PET-OMAD-S (machine-learned potential) gives ordered AlP$_{0.25}$As$_{0.5}$Sb$_{0.25}$ in P-4m2 a bulk modulus of 65 GPa.
PET-OMAD-S+D3(BJ) (machine-learned potential) predicts that the yttrium palladium arsenide YPdAs in F-43m has a bulk modulus of 120 GPa.
r2SCAN gives the barium tungsten nitride Ba$_{2}$WN$_{3}$ in P-1 a bulk modulus of 78 GPa.
PBEsol gives Na$_{3}$WO$_{3}$F$_{3}$ in R3 a bulk modulus of 48 GPa.
r2SCAN predicts that YScAsSe in R3m has a bulk modulus of 82 GPa.
r2SCAN predicts that the magnesium iridium palladium germanide Mg$_{4}$IrPdGe$_{2}$ in P-6m2 has a bulk modulus of 98 GPa.
r2SCAN predicts that the Y-Au-Zn compound Y$_{4}$Au$_{2}$Zn in R-3m has a bulk modulus of 70 GPa.
r2SCAN gives the copper tin fluoride CuSnF$_{6}$ in P-1 a bulk modulus of 28 GPa.
SevenNet-l3i5 (machine-learned potential) gives BeSiSb$_{2}$ in Aem2 a bulk modulus of 70 GPa.
r2SCAN predicts that the cobalt aluminum boride Co$_{2}$AlB$_{2}$ in Cmmm has a bulk modulus of 229 GPa.
r2SCAN gives Mg$_{4}$As$_{2}$O in I4/mmm a bulk modulus of 83 GPa.
r2SCAN predicts that Y$_{2}$CTe in P6$_{3}$/mmc has a bulk modulus of 92 GPa.
PBEsol gives the Pd-Au-Cu compound Pd$_{2}$AuCu in P4/mmm a bulk modulus of 189 GPa.
r2SCAN+rVV10 predicts that Sr4Dy4AgCu2AuTe6Se6 in Pm has a bulk modulus of 49 GPa.
Stillinger-Weber (force field) predicts that ordered HgS$_{0.25}$Se$_{0.75}$ in P3m1 has a bulk modulus of 55 GPa.
PET-OMAD-S (machine-learned potential) predicts that HfSi in Fm-3m has a bulk modulus of 121 GPa.
r2SCAN+rVV10 predicts that Cs4TlSbCl12 in I41/amd has a bulk modulus of 15 GPa.
PBEsol predicts that ordered In$_{0.25}$Al$_{0.75}$P in I4/mmm has a bulk modulus of 101 GPa.
MACE-MPA-0 (machine-learned potential) predicts that the lanthanum lutetium scandium oxide La$_{6}$LuScO$_{2}$ in Fm-3m has a bulk modulus of 54 GPa.
r2SCAN gives the Pt-Ag-Sn compound Pt$_{2}$AgSn$_{4}$ in R-3m a bulk modulus of 92 GPa.
r2SCAN gives Na3Eu(CO3)3 in Ama2 a bulk modulus of 61 GPa.
r2SCAN+rVV10 gives the zirconium titanium telluride ZrTi$_{2}$Te$_{4}$ in C2/m a bulk modulus of 56 GPa.
PET-OMAD-S (machine-learned potential) predicts that BaCa3ZnAg in Imm2 has a bulk modulus of 23 GPa.
r2SCAN gives CaGeSCl in P-3m1 a bulk modulus of 20 GPa.